Calculated properties

Formula; Symmetry; Case; Functional; Remark; Result
Sr2Ag3In6; P31m; neutral H interstitial defect, 33 atoms/cell; r²SCAN; -; density of states within about 0.4 eV of the Fermi level 0.375 states/eV per atom
dicopper antimonide contact on beryllium telluride (001); -; -; r²SCAN; -; interface energy 0.64 J/m²
magnesium orthogermanate; Fd-3m; Cl replacing O; r2SCAN with HSE06 band edges; -; "unpaired electrons (charge +1) 0.00; unpaired electrons (charge 0) 1; unpaired electrons (charge -1) 0.00"
ZrSnTe4; Cmc21; holes; r2SCAN+SOC; The undoped crystal's own electrons and holes change the coefficient by 10 μV/K or more up to 10¹⁹ per cm³ at 600 K and up to 10²⁰ at 900 K, and the second set's often at heavier doping and lower temperature too. Those values hang on the gap, and on giving electrons and holes the same relaxation time. r2SCAN usually makes a gap too narrow. HSE06 gives these bands a gap of 0.50 eV; "Seebeck coefficient at 600 K (doping 1e+18 per cm³) 71 μV/K; Seebeck coefficient at 600 K (doping 1e+19 per cm³) 238 μV/K; Seebeck coefficient at 600 K (doping 1e+20 per cm³) 122 μV/K; Seebeck coefficient at 600 K (doping 1e+21 per cm³) 49 μV/K"
VPtGa2; P4/mmm; -; PET-OMat-S (machine-learned potential); -; bulk modulus 148 GPa
V3As2O9; P2_1; -; r2SCAN+U; -; "density 4.18 g/cm³; energy above competing phases 40 meV/atom"
Ga3Al4; Immm; -; r²SCAN; -; "electrons per atom (filled shells, Ga 4s) 1.2; band centre from the Fermi level (filled shells, Ga 4s) -5.68 eV; electrons per atom (filled shells, Ga 4p) 2.0; band centre from the Fermi level (filled shells, Ga 4p) -4.54 eV; electrons per atom (filled shells, Al 3p) 1.9; band centre from the Fermi level (filled shells, Al 3p) -4.79 eV"
Ba2CaAl2P4; C2/m; 600 K; r2SCAN+rVV10; -; "lattice thermal conductivity (a) 1.6 W/(m K); lattice thermal conductivity (b) 2.7 W/(m K); lattice thermal conductivity (c) 1.3 W/(m K)"
Hf3C2; R3m; -; r²SCAN; -; resistivity times mean free path, ρλ (along c) 24.12 10⁻¹⁶ Ω m²
amorphous Ta2O5–ZnO–TiO2–GeO2 (35.1 mol% Ta2O5, 25.7 mol% ZnO, 23 mol% TiO2, 16.2 mol% GeO2); -; -; r2SCAN+rVV10; a learned potential made the glass; "electronic dielectric constant 4.29; static dielectric constant 18.8"
ScTi2Ga4; I4/mmm; -; r²SCAN; -; "mean Bader charge (Sc) 1.51 e; mean Bader charge (Ti) 1.07 e; mean Bader charge (Ga) -0.91 e"
Bi2Ge2S5; Pnma; -; HSE; -; calculated least direct gap 1.66 eV